Simulation summary

With r2SCAN, we obtain for Ni13Tb4C4 (Cmmm) an imaginary part of the interband dielectric function at 3 eV of 12 and an imaginary part of the interband dielectric function at 5 eV of 7.5.

With r2SCAN, we obtain for Zr5BBi3 (P6_3/mcm) (remark: metallic, and in good metals electrons carry most of the heat) a bulk modulus divided by modulus of rigidity of 1.69, a longitudinal sound velocity vL of 4.51 km/s, a S-wave velocity VS of 2.59 km/s, an average sound velocity of 2.88 km/s, a Debye temperature θD of 309 K and a lower limit of lattice thermal conductivity of 0.70 W/(m·K).

With r2SCAN, we obtain for ZrNaKF6 (P-31c) a mean atomic volume of 18 A^3/atom.

Calculations on In2Pb2S3Po2 (P-3m1) with r²SCAN+rVV10 yield a cell parameter a of 4.192 angstrom, a unit-cell parameter c of 16.76 angstrom, a mass density of 7.540 g cm⁻³, a mean distance to the closest neighbouring atom of 2.935 angstrom, a distance from polonium to the closest atom in its first coordination shell of 2.913 angstrom and a largest Po–ligand distance in the first coordination shell of 2.913 angstrom.

With r²SCAN+D3(BJ), we obtain for Ca2Al2O5 (dicalcium aluminate) (Ima2) a calculated band gap of 4.4 eV.

Calculations on Ba2SiP3 (Cmce) with r²SCAN+rVV10 yield a PDOS(EF) of barium 5d orbitals per eV per atom of Ba of 0.11, a PDOS(EF) of silicon 3p orbitals per eV per atom of Si of 0.023 and a PDOS(EF) of phosphorus 3p orbitals per eV per atom of P of 0.63.

Calculations on PdZr2Sb3 (101) (P-4m2) (Sb-terminated, with Pd beneath) with r2SCAN yield a work function of 4.4 eV.

Calculations on K2S2 (potassium disulfide) (P-62m) with r²SCAN+rVV10 yield an rms atomic displacement of potassium per Cartesian direction at 0 K of 0.064 angstrom and an rms atomic displacement of sulfur per Cartesian direction at 0 K of 0.064 angstrom.

With r²SCAN+U+rVV10, we obtain for SnMn3Cl8 (R-3m) a magnetic moment of 0.0 μB per atom.

Calculations on HfSc5P6 (C2/m) with r2SCAN yield a mean atomic volume of 19 A^3/atom.

Calculations on Mo2C (dimolybdenum carbide) (I4/mcm) with r2SCAN yield a mass density of 9.63 g cm⁻³, an energy above the convex hull of competing phases of 356 meV/atom, a cohesive energy per atom of 6.06 eV atom⁻¹ and a DOS at the Fermi level of 0.63 per eV per atom. In the lab, Mo2C (hexagonal, P63/mmc) shows a density of 9.12 g/cm³ (theoretical density). In the lab, Mo2C (β, hexagonal, P63/mmc) shows a cohesive energy of 7.18 eV per atom (atomization energy from thermochemical data at 298 K).

With r2SCAN, we obtain for Co4HfMg (F-43m) a mean atomic volume of 13 A^3/atom.

With HSE06 + SOC, we obtain for holes in Ag2In2TeS3 (C2) a max. power factor/τ (T = 300 K) of 11 ×10¹⁰ W/(m K² s), a max. power factor/τ (T = 600 K) of 26 ×10¹⁰ W/(m K² s) and a max. power factor/τ (T = 900 K) of 35 ×10¹⁰ W/(m K² s).

With HSE06, we obtain for InAlLi2Se4 (I-4) a calculated smallest valence-to-conduction band gap at the same k-point of 3.204 eV, a directional harmonic mean hole mass ⟨1/mh*⟩⁻¹ of 0.654 mₑ, an isotropic shear modulus μ (Hill approximation) of 17.49 GPa, an E_Hill of 45.28 GPa, a C11 of 50.89 GPa and a C12 of 24.91 GPa.

With r²SCAN+rVV10, we obtain for the Td-MoTe2/1L MoSe2 junction an unrelaxed work of adhesion of 0.274 J/m^2, a monolayer–substrate separation of 3.50 angstrom, a contact work function of 4.72 eV and a vacuum-level shift ΔE_vac upon sheet adsorption of 0.0614 eV.

Calculations on Hg3MgS4 (I-42m) with MACE-MPA-0 (machine-learned potential) yield a ΔEf of -0.5 eV atom⁻¹.

Calculations on 193Ir Mössbauer spectroscopy of Cu4IrY (F-43m) with r2SCAN yield an Ir isomer shift relative to Ir metal of -0.26 mm/s and a quadrupolar splitting for Ir of 0.00 mm/s.

With r²SCAN+rVV10, we obtain for P(010) on top of Cu3NbSe4(110) a separation work of 0.492 J/m^2, a closest atomic contact across the interface of 2.24 angstrom and an interface dipole potential of -0.267 eV.

Calculations on BaMg2Ga (P4/nmm) with r2SCAN yield a width of the hyperbolic region of 0.00 eV and an average interband ε₂ between 800 and 2500 nm of 32.

Calculations on Sc2Ac2Ge2C (I4/mmm) with r2SCAN yield a Bader partial charge averaged over Ac sites of 1.58 e, a Bader partial charge averaged over Sc sites of 1.62 e, a Bader partial charge averaged over Ge sites of -2.10 e and a Bader partial charge averaged over C sites of -2.19 e.

With r²SCAN+rVV10 shifted to the HSE06 gap, we obtain for CsReBr4 (Pbca) a na(589 nm) of 2.17, a refractive index for 589 nm light polarised parallel to the b-axis of 2.19 and a refractive index along the c axis at 589 nm of 2.19.

With PBEsol, we obtain for GaInAg2O4 (P-3m1) (remark: without LO-TO splitting) an ω_max(Γ) of 657 cm^-1.

With r2SCAN, we obtain for Os5Zr4Sc (11-20) (R-3m) a surface energy σ of 2.7 J/m^2.

With PBEsol, we obtain for Ti6Al3CN2 (C2/m) a lowest ω_opt(Γ) (< 0 if imaginary) of 184.0 cm^-1.

With r2SCAN, we obtain for Zr6NaC3O6 (P-31m) an elastic shear modulus of 49 GPa and a Young's modulus of elasticity of 122 GPa.

With PBEsol, we obtain for BiY3Te2 (C2/m) (remark: doubtful: it relaxed to a cell whose proportions differ from the given one's by over 8%) a lowest ω_opt(Γ) (< 0 if imaginary) of 39.61 cm^-1.

Calculations on CdZn4Se3Te2 (Cm) (-0.8% biaxial strain in the (001) plane) with r2SCAN yield a ΔE vs. the undeformed cell of 0.845 meV/atom and a mean in-plane stress σ∥ (positive = tensile) of -0.656 GPa.

Calculations on Ac2UPuN4 (P2/m) with r2SCAN yield a ΔEf of -1.4 eV atom⁻¹.

With r²SCAN+U, we obtain for VF3 (I41/a) a DOS effective mass md* of the conduction band of 3.5 mₑ, an electron effective density of states (Nc) at room temperature of 1.6e+20 cm⁻³, an energy separation to the next conduction band of the same spin of 0.19 eV, a spin splitting between the conduction band edges of 1.35 eV, a hole effective mass of 5.6 mₑ and a hole density-of-states effective mass of 3.4 mₑ.

Calculations on Sr8Ge3N4 (Cc) with r²SCAN+rVV10 yield a hole mass along an axis tilted 7° from [101] of 0.37 mₑ, a hole mass along an axis tilted 8° from [10−1] of 4.6 mₑ and a mh* (∥ b) of 6.3 mₑ.

Calculations on Ni5InAl4 (P4/mmm) with r2SCAN yield an imaginary part of the interband dielectric function at 3 eV of 9.5 and an imaginary part of the interband dielectric function at 5 eV of 9.0.

Calculations on cubic calcium hexafluorozirconate (001) (Fm-3m) (4.3 Å thick film) with PET-OMAD-S+D3(BJ) (machine-learned potential) yield a surface energy σ of 0.4 J/m^2.